Compound & Space group & Functional & Remark & Magnetic moment [μB/formula unit] \\
\hline
Na$_2$(NO$_2$)(NO$_3$) & No. 5 & r²SCAN & - & 0.00 \\
Ge$_2$TeSe & No. 166 & r²SCAN & - & 0.00 \\
CsRb$_2$MnO$_4$ & No. 121 & r2SCAN+U & - & 0.00 \\
TiWO$_2$(PO$_4$)$_2$ & No. 31 & r2SCAN+U & - & 0.00 \\
Ca$_3$Sn$_4$Se$_7$ & No. 139 & r2SCAN+rVV10 & - & 0.00 \\
Fe$_4$N$_3$ & No. 215 & r²SCAN & - & 0.00 \\
Y$_4$As$_3$S & No. 139 & r2SCAN+rVV10 & - & 0.00 \\
CrAu$_5$ & No. 12 & r²SCAN & not the ground state & 4.31 \\
CoBeB & No. 129 & GGA-PBE & - & 0.00 \\
Cu2MgInS4 & I-42m & r²SCAN & - & 0.50 \\
RuCo3 & P-6m2 & GGA-PBE & other calculations of this phase find no net moment & 4.52 \\
B2 GdRh & - & vdW-DF-cx & - & 7.0 \\
CrFeB2 & Pmc21 & RPBE & - & 2.38 \\
Sc$_5$HfO$_2$N$_4$ & No. 12 & r²SCAN & - & 0.00 \\
V3CoSi4 & R3 & GGA-PBEsol & - & 0.00 \\
FeCr2O4 & Cmcm & r2SCAN+U & - & 0.00 \\
Li2AlF5 & Cmcm & r²SCAN & - & 0.00 \\
CsCuTeS$_3$ & No. 198 & r2SCAN+rVV10 & - & 0.00 \\
C$_{16}$H$_{24}$F$_4$CuN$_2$ & No. 5 & r²SCAN & another spin order may be lower & 1.00 \\
Ca$_3$Al$_2$O$_6$ & No. 139 & HSE & - & 0.00 \\
Cs$_2$CoCl$_4$ & No. 62 & r²SCAN & - & 0.00 \\
PdBi & No. 194 & r2SCAN+rVV10 & - & 0.00 \\
Al6MoWCo4 & I4/mmm & HSE & another spin order may be lower & 2.98 \\
Cs$_2$Ca$_2$NpO$_6$ & No. 12 & r²SCAN & - & 1.00 \\